{"formula": "Sr4SnS5", "sg": "I4", "case": "hole-type charge carriers", "xc": "HSE06+SOC", "absolute Seebeck coefficient S(T = 300 K) at doping level N = 1e+18 cm⁻³ [μV/K]": 632, "absolute Seebeck coefficient S(T = 300 K) at doping level N = 1e+19 cm⁻³ [μV/K]": 433, "absolute Seebeck coefficient S(T = 300 K) at doping level N = 1e+20 cm⁻³ [μV/K]": 234, "absolute Seebeck coefficient S(T = 300 K) at doping level N = 1e+21 cm⁻³ [μV/K]": 34}
{"formula": "ordered BeSe0.5S0.5", "sg": "I-42d", "case": "hole-type charge carriers", "xc": "HSE06+SOC", "absolute Seebeck coefficient S(T = 300 K) at doping level N = 1e+18 cm⁻³ [μV/K]": 502, "absolute Seebeck coefficient S(T = 300 K) at doping level N = 1e+19 cm⁻³ [μV/K]": 310, "absolute Seebeck coefficient S(T = 300 K) at doping level N = 1e+20 cm⁻³ [μV/K]": 148, "absolute Seebeck coefficient S(T = 300 K) at doping level N = 1e+21 cm⁻³ [μV/K]": 53}
{"formula": "K2WO4", "sg": "C2/m", "case": "electrons", "xc": "r2SCAN+SOC", "absolute Seebeck coefficient S(T = 300 K) at doping level N = 1e+18 cm⁻³ [μV/K]": -430, "absolute Seebeck coefficient S(T = 300 K) at doping level N = 1e+19 cm⁻³ [μV/K]": -238, "absolute Seebeck coefficient S(T = 300 K) at doping level N = 1e+20 cm⁻³ [μV/K]": -83, "absolute Seebeck coefficient S(T = 300 K) at doping level N = 1e+21 cm⁻³ [μV/K]": -31}
{"formula": "ordered LaSe1.75S0.25", "sg": "P1", "case": "hole-type charge carriers", "xc": "r2SCAN+SOC", "remark": "The undoped crystal's own electrons and holes change the coefficient by 10 μV/K or more up to 10¹⁹ per cm³ at 600 K and up to 10¹⁹ at 900 K, and the second set's often at heavier doping and lower temperature too. Those values hang on the gap, and on giving electrons and holes the same relaxation time. r2SCAN usually makes a gap too narrow", "absolute Seebeck coefficient S(T = 300 K) at doping level N = 1e+18 cm⁻³ [μV/K]": 542, "absolute Seebeck coefficient S(T = 300 K) at doping level N = 1e+19 cm⁻³ [μV/K]": 345, "absolute Seebeck coefficient S(T = 300 K) at doping level N = 1e+20 cm⁻³ [μV/K]": 158, "absolute Seebeck coefficient S(T = 300 K) at doping level N = 1e+21 cm⁻³ [μV/K]": 23}
{"formula": "TiSnO4", "sg": "Cm", "case": "electrons", "xc": "HSE06+SOC", "absolute Seebeck coefficient S(T = 300 K) at doping level N = 1e+18 cm⁻³ [μV/K]": -518, "absolute Seebeck coefficient S(T = 300 K) at doping level N = 1e+19 cm⁻³ [μV/K]": -322, "absolute Seebeck coefficient S(T = 300 K) at doping level N = 1e+20 cm⁻³ [μV/K]": -146, "absolute Seebeck coefficient S(T = 300 K) at doping level N = 1e+21 cm⁻³ [μV/K]": -47}
{"formula": "CuScS2", "sg": "P3m1", "case": "holes", "xc": "HSE06+SOC", "absolute Seebeck coefficient S(T = 300 K) at doping level N = 1e+18 cm⁻³ [μV/K]": 586, "absolute Seebeck coefficient S(T = 300 K) at doping level N = 1e+19 cm⁻³ [μV/K]": 389, "absolute Seebeck coefficient S(T = 300 K) at doping level N = 1e+20 cm⁻³ [μV/K]": 199, "absolute Seebeck coefficient S(T = 300 K) at doping level N = 1e+21 cm⁻³ [μV/K]": 54}
{"formula": "ordered ZnTe0.5S0.5", "sg": "P-4m2", "case": "free carriers (electrons)", "xc": "HSE06+SOC", "absolute Seebeck coefficient S(T = 300 K) at doping level N = 1e+18 cm⁻³ [μV/K]": -275, "absolute Seebeck coefficient S(T = 300 K) at doping level N = 1e+19 cm⁻³ [μV/K]": -108, "absolute Seebeck coefficient S(T = 300 K) at doping level N = 1e+20 cm⁻³ [μV/K]": -30}
{"formula": "BaSrBiSbO6", "sg": "R3", "case": "free carriers (electrons)", "xc": "HSE06+SOC", "absolute Seebeck coefficient S(T = 300 K) at doping level N = 1e+18 cm⁻³ [μV/K]": -490, "absolute Seebeck coefficient S(T = 300 K) at doping level N = 1e+19 cm⁻³ [μV/K]": -294, "absolute Seebeck coefficient S(T = 300 K) at doping level N = 1e+20 cm⁻³ [μV/K]": -122, "absolute Seebeck coefficient S(T = 300 K) at doping level N = 1e+21 cm⁻³ [μV/K]": -48}
{"formula": "BaNiN3", "sg": "C2/m", "case": "electrons", "xc": "r2SCAN+SOC", "remark": "The undoped crystal's own electrons and holes change the coefficient by 10 μV/K or more up to 10¹⁹ per cm³ at 600 K and up to 10²⁰ at 900 K, and the second set's often at heavier doping and lower temperature too. Those values hang on the gap, and on giving electrons and holes the same relaxation time. r2SCAN usually makes a gap too narrow. HSE06 gives these bands a gap of 1.66 eV; The electrons are so heavy that they may hop rather than move in bands, which the calculation assumes", "absolute Seebeck coefficient S(T = 300 K) at doping level N = 1e+18 cm⁻³ [μV/K]": -718, "absolute Seebeck coefficient S(T = 300 K) at doping level N = 1e+19 cm⁻³ [μV/K]": -519, "absolute Seebeck coefficient S(T = 300 K) at doping level N = 1e+20 cm⁻³ [μV/K]": -322, "absolute Seebeck coefficient S(T = 300 K) at doping level N = 1e+21 cm⁻³ [μV/K]": -128}
{"formula": "Ag2BeSnSe4", "sg": "I-42m", "case": "hole-type charge carriers", "xc": "r2SCAN+SOC", "remark": "The undoped crystal's own electrons and holes change the coefficient by 10 μV/K or more up to 10¹⁸ per cm³ at 300 K, up to 10¹⁹ at 600 K and up to 10²⁰ at 900 K, and the second set's often at heavier doping and lower temperature too. Those values, of which some even have their sign reversed, hang on the gap, and on giving electrons and holes the same relaxation time. r2SCAN usually makes a gap too narrow. HSE06 gives these bands a gap of 0.64 eV", "absolute Seebeck coefficient S(T = 300 K) at doping level N = 1e+18 cm⁻³ [μV/K]": 287, "absolute Seebeck coefficient S(T = 300 K) at doping level N = 1e+19 cm⁻³ [μV/K]": 306, "absolute Seebeck coefficient S(T = 300 K) at doping level N = 1e+20 cm⁻³ [μV/K]": 177, "absolute Seebeck coefficient S(T = 300 K) at doping level N = 1e+21 cm⁻³ [μV/K]": 72}
{"formula": "BaGa2H2", "sg": "P-3m1", "case": "hole-type charge carriers", "xc": "HSE06+SOC", "absolute Seebeck coefficient S(T = 300 K) at doping level N = 1e+18 cm⁻³ [μV/K]": -19, "absolute Seebeck coefficient S(T = 300 K) at doping level N = 1e+19 cm⁻³ [μV/K]": -17, "absolute Seebeck coefficient S(T = 300 K) at doping level N = 1e+20 cm⁻³ [μV/K]": 12, "absolute Seebeck coefficient S(T = 300 K) at doping level N = 1e+21 cm⁻³ [μV/K]": 19}
{"formula": "SrCu2SiSe4", "sg": "I222", "case": "hole-type charge carriers", "xc": "HSE06+SOC", "absolute Seebeck coefficient S(T = 300 K) at doping level N = 1e+18 cm⁻³ [μV/K]": 378, "absolute Seebeck coefficient S(T = 300 K) at doping level N = 1e+19 cm⁻³ [μV/K]": 190, "absolute Seebeck coefficient S(T = 300 K) at doping level N = 1e+20 cm⁻³ [μV/K]": 59}
{"formula": "LaZn2PN4", "sg": "I-42m", "case": "free carriers (electrons)", "xc": "r2SCAN+SOC", "absolute Seebeck coefficient S(T = 300 K) at doping level N = 1e+18 cm⁻³ [μV/K]": -353, "absolute Seebeck coefficient S(T = 300 K) at doping level N = 1e+19 cm⁻³ [μV/K]": -169, "absolute Seebeck coefficient S(T = 300 K) at doping level N = 1e+20 cm⁻³ [μV/K]": -49}
{"formula": "GaGeS", "sg": "R-3m", "case": "hole-type charge carriers", "xc": "r2SCAN+SOC", "remark": "The undoped crystal's own electrons and holes change the coefficient by 10 μV/K or more up to 10¹⁸ per cm³ at 600 K and up to 10¹⁹ at 900 K, and the second set's often at heavier doping and lower temperature too. Those values, of which some even have their sign reversed, hang on the gap, and on giving electrons and holes the same relaxation time. r2SCAN usually makes a gap too narrow. HSE06 gives these bands a gap of 0.67 eV", "absolute Seebeck coefficient S(T = 300 K) at doping level N = 1e+18 cm⁻³ [μV/K]": 400, "absolute Seebeck coefficient S(T = 300 K) at doping level N = 1e+19 cm⁻³ [μV/K]": 204, "absolute Seebeck coefficient S(T = 300 K) at doping level N = 1e+20 cm⁻³ [μV/K]": 59}
{"formula": "Sc4In2O9", "sg": "P-3c1", "case": "free carriers (electrons)", "xc": "r2SCAN+SOC", "absolute Seebeck coefficient S(T = 300 K) at doping level N = 1e+18 cm⁻³ [μV/K]": -408, "absolute Seebeck coefficient S(T = 300 K) at doping level N = 1e+19 cm⁻³ [μV/K]": -217, "absolute Seebeck coefficient S(T = 300 K) at doping level N = 1e+20 cm⁻³ [μV/K]": -76}
{"formula": "Sr2ScAlO5", "sg": "Ima2", "case": "hole-type charge carriers", "xc": "HSE06+SOC", "absolute Seebeck coefficient S(T = 300 K) at doping level N = 1e+18 cm⁻³ [μV/K]": 602, "absolute Seebeck coefficient S(T = 300 K) at doping level N = 1e+19 cm⁻³ [μV/K]": 404, "absolute Seebeck coefficient S(T = 300 K) at doping level N = 1e+20 cm⁻³ [μV/K]": 215, "absolute Seebeck coefficient S(T = 300 K) at doping level N = 1e+21 cm⁻³ [μV/K]": 74}
{"formula": "hafnium triselenide", "sg": "P2_1/m", "case": "hole-type charge carriers", "xc": "HSE06+SOC", "absolute Seebeck coefficient S(T = 300 K) at doping level N = 1e+18 cm⁻³ [μV/K]": 480, "absolute Seebeck coefficient S(T = 300 K) at doping level N = 1e+19 cm⁻³ [μV/K]": 287, "absolute Seebeck coefficient S(T = 300 K) at doping level N = 1e+20 cm⁻³ [μV/K]": 121, "absolute Seebeck coefficient S(T = 300 K) at doping level N = 1e+21 cm⁻³ [μV/K]": 37}
{"formula": "AgInGa4Te8", "sg": "C2", "case": "hole-type charge carriers", "xc": "HSE06+SOC", "absolute Seebeck coefficient S(T = 300 K) at doping level N = 1e+18 cm⁻³ [μV/K]": 388, "absolute Seebeck coefficient S(T = 300 K) at doping level N = 1e+19 cm⁻³ [μV/K]": 216, "absolute Seebeck coefficient S(T = 300 K) at doping level N = 1e+20 cm⁻³ [μV/K]": 115, "absolute Seebeck coefficient S(T = 300 K) at doping level N = 1e+21 cm⁻³ [μV/K]": 36}
{"formula": "Ca2(BO3)Cl", "sg": "P2_1/c", "case": "hole-type charge carriers", "xc": "r2SCAN+SOC", "remark": "The holes are so heavy that they may hop rather than move in bands, which the calculation assumes", "absolute Seebeck coefficient S(T = 300 K) at doping level N = 1e+18 cm⁻³ [μV/K]": 716, "absolute Seebeck coefficient S(T = 300 K) at doping level N = 1e+19 cm⁻³ [μV/K]": 517, "absolute Seebeck coefficient S(T = 300 K) at doping level N = 1e+20 cm⁻³ [μV/K]": 320, "absolute Seebeck coefficient S(T = 300 K) at doping level N = 1e+21 cm⁻³ [μV/K]": 135}
{"formula": "BaAg2SnS4", "sg": "I222", "case": "hole-type charge carriers", "xc": "HSE06+SOC", "absolute Seebeck coefficient S(T = 300 K) at doping level N = 1e+18 cm⁻³ [μV/K]": 397, "absolute Seebeck coefficient S(T = 300 K) at doping level N = 1e+19 cm⁻³ [μV/K]": 207, "absolute Seebeck coefficient S(T = 300 K) at doping level N = 1e+20 cm⁻³ [μV/K]": 66}
{"formula": "InAlS3", "sg": "Cmc2_1", "case": "hole-type charge carriers", "xc": "r2SCAN+SOC", "absolute Seebeck coefficient S(T = 300 K) at doping level N = 1e+18 cm⁻³ [μV/K]": 594, "absolute Seebeck coefficient S(T = 300 K) at doping level N = 1e+19 cm⁻³ [μV/K]": 397, "absolute Seebeck coefficient S(T = 300 K) at doping level N = 1e+20 cm⁻³ [μV/K]": 212, "absolute Seebeck coefficient S(T = 300 K) at doping level N = 1e+21 cm⁻³ [μV/K]": 82}
{"formula": "hexagonal zinc indium sulfide", "sg": "P-3m1", "case": "free carriers (electrons)", "xc": "r2SCAN+SOC", "remark": "The undoped crystal's own electrons and holes change the coefficient by 10 μV/K or more up to 10¹⁸ per cm³ at 600 K and up to 10¹⁹ at 900 K, and the second set's often at heavier doping and lower temperature too. Those values hang on the gap, and on giving electrons and holes the same relaxation time. r2SCAN usually makes a gap too narrow. HSE06 gives these bands a gap of 1.00 eV", "absolute Seebeck coefficient S(T = 300 K) at doping level N = 1e+18 cm⁻³ [μV/K]": -313, "absolute Seebeck coefficient S(T = 300 K) at doping level N = 1e+19 cm⁻³ [μV/K]": -139, "absolute Seebeck coefficient S(T = 300 K) at doping level N = 1e+20 cm⁻³ [μV/K]": -30}
{"formula": "tetragonal Sr2CaWO6", "case": "free carriers (electrons)", "xc": "r2SCAN+SOC", "absolute Seebeck coefficient S(T = 300 K) at doping level N = 1e+18 cm⁻³ [μV/K]": -602, "absolute Seebeck coefficient S(T = 300 K) at doping level N = 1e+19 cm⁻³ [μV/K]": -405, "absolute Seebeck coefficient S(T = 300 K) at doping level N = 1e+20 cm⁻³ [μV/K]": -216, "absolute Seebeck coefficient S(T = 300 K) at doping level N = 1e+21 cm⁻³ [μV/K]": -82}
{"formula": "Ag2SnSeS2", "sg": "Cmc21", "case": "holes", "xc": "r2SCAN+SOC", "remark": "The undoped crystal's own electrons and holes change the coefficient by 10 μV/K or more up to 10¹⁹ per cm³ at 600 K and up to 10²⁰ at 900 K, and the second set's often at heavier doping and lower temperature too. Those values, of which some even have their sign reversed, hang on the gap, and on giving electrons and holes the same relaxation time. r2SCAN usually makes a gap too narrow. HSE06 gives these bands a gap of 1.04 eV", "absolute Seebeck coefficient S(T = 300 K) at doping level N = 1e+18 cm⁻³ [μV/K]": 621, "absolute Seebeck coefficient S(T = 300 K) at doping level N = 1e+19 cm⁻³ [μV/K]": 425, "absolute Seebeck coefficient S(T = 300 K) at doping level N = 1e+20 cm⁻³ [μV/K]": 241, "absolute Seebeck coefficient S(T = 300 K) at doping level N = 1e+21 cm⁻³ [μV/K]": 86}
{"formula": "InSb2S4F", "sg": "C2/m", "case": "hole-type charge carriers", "xc": "r2SCAN+SOC", "absolute Seebeck coefficient S(T = 300 K) at doping level N = 1e+18 cm⁻³ [μV/K]": 593, "absolute Seebeck coefficient S(T = 300 K) at doping level N = 1e+19 cm⁻³ [μV/K]": 395, "absolute Seebeck coefficient S(T = 300 K) at doping level N = 1e+20 cm⁻³ [μV/K]": 202, "absolute Seebeck coefficient S(T = 300 K) at doping level N = 1e+21 cm⁻³ [μV/K]": 44}
{"formula": "hafnium disulfide", "sg": "R-3m", "case": "hole-type charge carriers", "xc": "r2SCAN+SOC", "remark": "The undoped crystal's own electrons and holes change the coefficient by 10 μV/K or more up to 10¹⁸ per cm³ at 900 K, and the second set's often at heavier doping and lower temperature too. Those values hang on the gap, and on giving electrons and holes the same relaxation time. r2SCAN usually makes a gap too narrow. HSE06 gives these bands a gap of 1.75 eV", "absolute Seebeck coefficient S(T = 300 K) at doping level N = 1e+18 cm⁻³ [μV/K]": 615, "absolute Seebeck coefficient S(T = 300 K) at doping level N = 1e+19 cm⁻³ [μV/K]": 416, "absolute Seebeck coefficient S(T = 300 K) at doping level N = 1e+20 cm⁻³ [μV/K]": 219, "absolute Seebeck coefficient S(T = 300 K) at doping level N = 1e+21 cm⁻³ [μV/K]": 57}
{"formula": "K2Mg(NH2)4", "sg": "P21/c", "case": "holes", "xc": "HSE06+SOC", "remark": "The holes are so heavy that they may hop rather than move in bands, which the calculation assumes", "absolute Seebeck coefficient S(T = 300 K) at doping level N = 1e+18 cm⁻³ [μV/K]": 770, "absolute Seebeck coefficient S(T = 300 K) at doping level N = 1e+19 cm⁻³ [μV/K]": 571, "absolute Seebeck coefficient S(T = 300 K) at doping level N = 1e+20 cm⁻³ [μV/K]": 373, "absolute Seebeck coefficient S(T = 300 K) at doping level N = 1e+21 cm⁻³ [μV/K]": 173}
{"formula": "BaCd2Ge2", "sg": "I4/mmm", "case": "electrons", "xc": "r2SCAN+SOC", "remark": "The undoped crystal's own electrons and holes change the coefficient by 10 μV/K or more up to 10²¹ per cm³ at 300 K, up to 10²¹ at 600 K and up to 10²¹ at 900 K, and the second set's often at heavier doping and lower temperature too. Those values, of which some even have their sign reversed, hang on the overlap, and on giving electrons and holes the same relaxation time. r2SCAN can close a real gap", "absolute Seebeck coefficient S(T = 300 K) at doping level N = 1e+18 cm⁻³ [μV/K]": 2, "absolute Seebeck coefficient S(T = 300 K) at doping level N = 1e+19 cm⁻³ [μV/K]": 2, "absolute Seebeck coefficient S(T = 300 K) at doping level N = 1e+20 cm⁻³ [μV/K]": -1, "absolute Seebeck coefficient S(T = 300 K) at doping level N = 1e+21 cm⁻³ [μV/K]": -16}
{"formula": "Cu3POSe3", "sg": "Cm", "case": "hole-type charge carriers", "xc": "HSE06+SOC", "absolute Seebeck coefficient S(T = 300 K) at doping level N = 1e+18 cm⁻³ [μV/K]": 437, "absolute Seebeck coefficient S(T = 300 K) at doping level N = 1e+19 cm⁻³ [μV/K]": 244, "absolute Seebeck coefficient S(T = 300 K) at doping level N = 1e+20 cm⁻³ [μV/K]": 90, "absolute Seebeck coefficient S(T = 300 K) at doping level N = 1e+21 cm⁻³ [μV/K]": 31}
{"formula": "ScInS2", "sg": "R-3m", "case": "free carriers (electrons)", "xc": "r2SCAN+SOC", "remark": "The undoped crystal's own electrons and holes change the coefficient by 10 μV/K or more up to 10¹⁸ per cm³ at 600 K and up to 10¹⁹ at 900 K, and the second set's often at heavier doping and lower temperature too. Those values, of which some even have their sign reversed, hang on the gap, and on giving electrons and holes the same relaxation time. r2SCAN usually makes a gap too narrow. HSE06 gives these bands a gap of 0.82 eV", "absolute Seebeck coefficient S(T = 300 K) at doping level N = 1e+18 cm⁻³ [μV/K]": -576, "absolute Seebeck coefficient S(T = 300 K) at doping level N = 1e+19 cm⁻³ [μV/K]": -379, "absolute Seebeck coefficient S(T = 300 K) at doping level N = 1e+20 cm⁻³ [μV/K]": -190, "absolute Seebeck coefficient S(T = 300 K) at doping level N = 1e+21 cm⁻³ [μV/K]": -65}
{"formula": "AgZn2AlSe4", "sg": "I-42m", "case": "hole-type charge carriers", "xc": "r2SCAN+SOC", "absolute Seebeck coefficient S(T = 300 K) at doping level N = 1e+18 cm⁻³ [μV/K]": 506, "absolute Seebeck coefficient S(T = 300 K) at doping level N = 1e+19 cm⁻³ [μV/K]": 316, "absolute Seebeck coefficient S(T = 300 K) at doping level N = 1e+20 cm⁻³ [μV/K]": 164, "absolute Seebeck coefficient S(T = 300 K) at doping level N = 1e+21 cm⁻³ [μV/K]": 74}
{"formula": "ilmenite-type zinc metasilicate", "sg": "R-3", "case": "hole-type charge carriers", "xc": "r2SCAN+SOC", "absolute Seebeck coefficient S(T = 300 K) at doping level N = 1e+18 cm⁻³ [μV/K]": 813, "absolute Seebeck coefficient S(T = 300 K) at doping level N = 1e+19 cm⁻³ [μV/K]": 615, "absolute Seebeck coefficient S(T = 300 K) at doping level N = 1e+20 cm⁻³ [μV/K]": 417, "absolute Seebeck coefficient S(T = 300 K) at doping level N = 1e+21 cm⁻³ [μV/K]": 228}